At the r²SCAN level, CaPuGe₂O₇ (C2, no. 5) shows an energy above the convex hull of 62 meV atom⁻¹, an energy of cohesion of 5.57 eV/atom, a ρ of 5.65 g/cm^3 and an E_form (SOC) of -2.590 eV/atom.

According to r²SCAN+U, Na₅FeO₄ (Pbca, no. 61) has an energy above the convex hull of 2 meV atom⁻¹ and a ρ of 2.84 g/cm^3.

At the r²SCAN+U level, MgHfV₂O₆ (P1, no. 1) shows an energy above the convex hull of 71 meV atom⁻¹, a ρ of 6.18 g/cm^3 and an E_form (SOC) of -2.989 eV/atom.

At the r²SCAN+rVV10 level, RbKSnBr₄ (I4mm, no. 107) shows an energy above the convex hull of 87 meV atom⁻¹, an energy of cohesion of 3.02 eV/atom, a ρ of 3.39 g/cm^3 and an E_form (SOC) of -1.426 eV/atom.

According to r²SCAN, NaLi₄ReO₆ (C2/m, no. 12) has an energy above the convex hull of 25 meV atom⁻¹, an energy of cohesion of 4.74 eV/atom, a ρ of 4.95 g/cm^3 and an E_form (SOC) of -2.068 eV/atom.

According to r²SCAN, MgBeSi₂P₄ (I4̄, no. 82) has an energy above the convex hull of 54 meV atom⁻¹, an energy of cohesion of 3.98 eV/atom and a ρ of 2.36 g/cm^3.

At the r²SCAN+U level, W₂(PO₄)₃ (P2₁/c, no. 14) shows an energy above the convex hull of 2 meV atom⁻¹ and a ρ of 4.83 g/cm^3.

According to r²SCAN, K₂MgH₄ (I4/mmm, no. 139) has an energy above the convex hull of 0.0 meV atom⁻¹, an energy of cohesion of 2.17 eV/atom and a ρ of 1.63 g/cm^3.

At the r²SCAN+rVV10 level, Ag3VSe4 (P-43m) shows an energy above the convex hull of 66 meV atom⁻¹, an energy of cohesion of 3.49 eV/atom and a ρ of 5.09 g/cm^3.

At the r²SCAN+U level, orthorhombic ErCrO₃ (remark: 4f levels left out) shows an energy above the convex hull of 0.0 meV atom⁻¹, a ρ of 8.27 g/cm^3 and a net non-4f magnetic moment of 0.00 μB per formula unit.

According to r²SCAN, Rb₃RuO₃ (Cmcm, no. 63) has an energy above the convex hull of 0.0 meV atom⁻¹, an energy of cohesion of 3.76 eV/atom and a ρ of 4.29 g/cm^3.

According to r²SCAN+rVV10, PtAu₂F₆ (P2₁/c, no. 14) has an energy above the convex hull of 66 meV atom⁻¹, an energy of cohesion of 3.23 eV/atom, a ρ of 9.13 g/cm^3 and an E_form (SOC) of -1.108 eV/atom.

At the r²SCAN+rVV10 level, Rb₂LiInBi₂ (Ibam, no. 72) shows an energy above the convex hull of 0.0 meV atom⁻¹, an energy of cohesion of 2.38 eV/atom, a ρ of 5.54 g/cm^3 and an E_form (SOC) of -0.538 eV/atom.

According to r²SCAN, xenotime-type DyAsO₄ (remark: 4f levels left out) has an energy above the convex hull of 0.0 meV atom⁻¹ and a ρ of 6.39 g/cm^3.

According to r²SCAN, Mn₃Rh₂Se₈ (C2/m, no. 12) has an energy above the convex hull of 73 meV atom⁻¹, an energy of cohesion of 3.75 eV/atom and a ρ of 5.89 g/cm^3.

At the r²SCAN level, ZrW2O8 (Pmn21) shows an energy above the convex hull of 46 meV atom⁻¹, an energy of cohesion of 6.69 eV/atom, a ρ of 4.89 g/cm^3 and an E_form (SOC) of -2.647 eV/atom. As measured, ZrW2O8 (cubic, P213) has a density of 5.21 g/cm³.